First-principles data

Q: What does LDA give for Rb4HfS4 (space group I-42m) (remark: doubtful: it relaxed to a cell whose proportions differ from the given one's by over 8%)?
A: The heat of formation is -1.46 eV atom⁻¹.

Q: What does r²SCAN give for a (0001) slab of Ga2BP3O12 (space group P63/m, #176)?
A: The E_surf is 0.75 J m⁻².

Q: What does r²SCAN give for Ce2Tc2Ge2C (space group C2/m, #12)?
A: The calculated bandgap is 0.00 eV.

Q: What does HSE06 give for double perovskite Ca2ScSbO6?
A: The calculated lowest direct bandgap is 6.07 eV, the calculated band-gap energy (incl. SOC) is 5.85 eV, the mass density is 4.69 g/cm^3 and the energy relative to the most stable decomposition products is -51 meV atom⁻¹.

Q: What does Boltzmann equation in r2SCAN give for Ba3LaAlSiO8 (space group Pc) (temperature: 300)?
A: The average κL at room temperature (BTE, r2SCAN) is 1.03 W m⁻¹ K⁻¹, the lowest principal lattice thermal conductivity at room temperature from the phonon Boltzmann equation with r2SCAN force constants is 0.87 W m⁻¹ K⁻¹, the κL,max/κL,min at room temperature (r2SCAN, BTE) is 1.35, the mean relative phonon linewidth at room temperature (r2SCAN) is 4.7 % and the r2SCAN BTE coherent share of κ_lat at room temperature is 37.61 %.

Task: estimate the PBEsol result for CsPdO6I (space group P312, #149).
Answer: shear modulus (VRH average) 23.08 GPa, Hill-averaged Young's modulus 60.48 GPa, single-crystal elastic constant C11 140.0 GPa, single-crystal elastic constant C12 66.77 GPa and single-crystal elastic constant C13 19.42 GPa

Task: estimate the r2SCAN+D4 result for Ga2Al3P4As (space group Imm2, #44) (+2.4% biaxial strain in the (010) plane).
Answer: min. optical phonon freq. at Γ (imag. as negative) 80.73 cm^-1, one-third of the trace of the high-frequency dielectric tensor 8.403 and isotropically averaged refractive index n(λ → ∞) 2.899

Task: estimate the r²SCAN result for Sc5RuIn2 (space group Pbam, #55).
Answer: In 5p PDOS per atom integrated over occupied states 2.7 and centroid of the occupied In 5p PDOS (EF = 0) -2.08 eV